DFT results

Q: What does PET-MAD-S 1.6 (machine-learned potential) give for MgCd2WN4 in I-42m, tetragonal?
A: The cell volume V is 232.0 Å³, the number of atoms in the cell is 16 and the volume per atom is 14.50 Å³.

Task: estimate the HSEsol result for Cs2Ba3(P2O7)2 in P212121, orthorhombic.
Answer: unit cell volume 1593 Å³, number of formula units Z 4 and volume per atom 17.31 Å³

Q: What does PBEsol give for In6Sb3Te2Se in C2/m, monoclinic?
A: The unit cell volume is 657.6 Å³, the number of atoms in the cell is 24 and the volume per atom is 27.40 Å³.

Task: estimate the vdW-DF-cx result for PtSe2 (platinum(IV) selenide) in P-3m1, trigonal.
Answer: cell volume (3 atoms) 60.00 Å³ and volume per atom 20.00 Å³

Task: estimate the r2SCAN result for MnNi2Al in Fm-3m, cubic.
Answer: unit cell volume (16 atoms) 191.6 Å³ and volume per atom 11.97 Å³

Q: What does r2SCAN give for Ag2MgSiSe2S2 in C2, monoclinic?
A: The cell volume V (16 atoms) is 373.0 Å³.

Task: estimate the MACE-MPA-0 (machine-learned potential) result for IrAl2 in P-62m, hexagonal.
Answer: unit cell volume 131.7 Å³, number of formula units Z 3 and volume per atom 14.64 Å³

Q: What does PBEsol give for Sc4Mn7Al in P-3m1, trigonal?
A: The volume of the unit cell (Z = 1) is 165.2 Å³ and the volume per atom is 13.77 Å³.

Q: What does r2SCAN give for macedonite (lead titanium oxide)?
A: The unit cell volume is 65.17 Å³, the number of formula units Z is 1 and the volume per atom is 13.03 Å³.

Q: What does r2SCAN give for Ag2HgSnSSe3 in Cm, monoclinic?
A: The volume of the conventional unit cell (Z = 2) is 435.6 Å³.

Q: What does PBEsol give for Zr3NbO8 in R-3m, rhombohedral?
A: The cell volume (hexagonal axes, Z = 3) is 383.6 Å³.

Task: estimate the PBE result for ordered MgHf0.5Ti0.5O3 in Pmm2, orthorhombic.
Answer: cell volume (10 atoms) 135.8 Å³ and volume per atom 13.58 Å³

Q: What does PBEsol give for Ti8N5 in P-4m2, tetragonal?
A: The cell volume (13 atoms) is 147.0 Å³.

Q: What does rev-vdW-DF2 give for PbCdO2 in C2/m?
A: The conventional cell volume is 258.7 Å³ and the number of formula units Z is 4.

Q: What does r2SCAN give for Pd2Cu9Au3 in I4/mmm, tetragonal?
A: The volume of the conventional unit cell (28 atoms) is 408.0 Å³ and the volume per atom is 14.57 Å³.

Q: What does r2SCAN give for Ba5Cu2Ga in I4/mcm, tetragonal?
A: The conventional cell volume (Z = 4) is 1224 Å³.

Task: estimate the r2SCAN result for PdAg5 in Cmmm.
Answer: cell volume V (Z = 2) 202.4 Å³

Q: What does r²SCAN+U give for SnVO4 in Cmmm, orthorhombic?
A: The volume of the unit cell (12 atoms) is 131.3 Å³.

Task: estimate the PBEsol result for Ra2MgF6 in I4/mmm, tetragonal.
Answer: unit cell volume 279.1 Å³ and number of formula units Z 2

Task: estimate the r2SCAN result for CoNi2H2 in P-3m1, trigonal.
Answer: unit-cell volume 35.65 Å³ and number of atoms in the cell 5

Q: What does r2SCAN give for ThSi2 in P6/mmm?
A: The conventional cell volume is 61.26 Å³ and the number of atoms in the cell is 3.

Q: What does r2SCAN give for Co3Ni12Bi in P4/mmm?
A: The unit cell volume is 182.7 Å³ and the number of atoms in the cell is 16.

Task: estimate the r²SCAN+D3(BJ) result for InSbS3 in Cmc21.
Answer: unit cell volume 474.1 Å³ and number of formula units Z 4

Q: What does r²SCAN+U give for Fe3CrO6 in R32, rhombohedral?
A: The volume of the unit cell (hexagonal axes, Z = 12) is 1210 Å³.

Task: estimate the r²SCAN+rVV10 result for Chevrel-phase Mo3S4.
Answer: unit-cell volume (hexagonal axes, Z = 6) 796.7 Å³

Q: What does PBEsol give for Nb7Cr in I4/mmm, tetragonal?
A: The volume of the unit cell (Z = 2) is 267.3 Å³.

Task: estimate the r2SCAN result for ZrSi2O6 in C2/m, monoclinic.
Answer: unit cell volume (18 atoms) 175.6 Å³ and volume per atom 9.754 Å³

Q: What does r²SCAN-L give for K4Nb2S11 in Pca21, orthorhombic?
A: The unit cell volume (Z = 4) is 1776 Å³.

Q: What does HSE06 give for AgSnSiSe4 in C2, monoclinic?
A: The cell volume V is 413.9 Å³ and the number of formula units Z is 2.

Q: What does optB86b-vdW give for Cu6Sn5 in C2/c?
A: The cell volume (44 atoms) is 788.9 Å³.

Task: estimate the PBEsol+U result for CaPt4Ag in F-43m, cubic.
Answer: unit cell volume 418.6 Å³ and number of formula units Z 4

Task: estimate the r²SCAN+rVV10 result for Li4ScH3O2 in R-3m.
Answer: unit cell volume (hexagonal axes) 281.7 Å³ and number of atoms in the cell 30